PBEsol predicts that C15 Fe2La (Fd-3m) has a calculated bandgap energy of 0.00 eV.
r2SCAN predicts that RhIr5Al6 (Cmmm) has an absorptive part ε2 of the interband dielectric function averaged from 800 to 2500 nm of 25.
r2SCAN predicts that Cs2GaF5 (P4/mmm) has a formation energy of -3.05 eV atom⁻¹.
r²SCAN + SOC predicts that free holes in Ga2Ge2O7 (C2/m) has a thermopower at 300 K for a doping level of 1e+18 cm⁻³ of 706 uV/K, a thermopower at 300 K for a doping level of 1e+19 cm⁻³ of 508 uV/K, a thermopower at 300 K for a doping level of 1e+20 cm⁻³ of 316 uV/K and a thermopower at 300 K for a doping level of 1e+21 cm⁻³ of 159 uV/K.
r2SCAN gives Ca3WO6 (tricalcium tungstate) (P21/c) a shortest W–O distance of 1.92 Å and a shortest Ca–O distance of 2.27 Å.
GFN1-xTB (tight binding) gives Ag4Cl2IBr (Fmm2) an energy difference ΔE with respect to the I-4 ordered configuration of 1.355 meV per atom.
PBEsol+DMFT predicts that Cu3FeHf4 (Pmmm) has a calculated bandgap energy of 0.00 eV.
PBEsol predicts that MgO6TeZr (P312) (+1% biaxial strain in the (11-20) plane) has a lowest q = 0 optical phonon frequency ν_opt (minus sign if imaginary) of 49.18 cm⁻¹.
r2SCAN predicts that BaMg2O3 (Immm) (at 4 GPa) (remark: without LO-TO splitting) has a maximum zone-center phonon frequency (no LO-TO splitting) of 554 cm⁻¹.
r2SCAN gives HfNb (Imma) an electric field gradient Vzz at Hf of -3.75 ×10²¹ V/m², an electric field gradient asymmetry η at the hafnium nucleus of 0.50, an absolute value of the nuclear quadrupole coupling constant of hafnium of 305 MHz, a highest-frequency Hf NQR line of 63.7 MHz, an electric field gradient Vzz at Nb of 4.31 ×10²¹ V/m² and an electric field gradient asymmetry η at the niobium nucleus of 0.21.
HSE06 gives Co7Cu (Fm-3m) a lowest q = 0 optical phonon frequency ν_opt (minus sign if imaginary) of 114.3 cm⁻¹.
OFR2 gives In3Ga4AlAs8 (Pm) (+1% biaxial strain in the (010) plane) a ΔE vs. the undeformed cell of 1.641 meV per atom and a ⟨σ∥⟩ (tension positive) of 1.282 GPa.
r2SCAN predicts that CaEuO7P2 (P-1) has a DOS effective mass md* of the conduction band of 0.34 m_0, an effective conduction band density of states (300 K) of 4.9e+18 per cm³, a splitting between the lowest CB and the next like-spin CB of 0.58 eV, an energy offset to the CBM of the other spin channel of 0.18 eV and an energy separation to the next valence band of the same spin of 0.00 eV.
r2SCAN gives MoNiPt (Imm2) a resistivity–mean free path product along the worst axis of 16.9 ×10⁻¹⁶ Ω m².
r²SCAN+U predicts that Co2(AsO4)Cl (P21/m) has a formation energy of -1.37 eV atom⁻¹.
r²SCAN+rVV10 predicts that a film of hafnium(0001) on aluminum(111) has a work per unit area to separate the interface into two free surfaces of 3.36 J m⁻², a shortest interfacial contact distance of 2.72 Å and a work function difference (Hf minus Al) of 0.51 eV.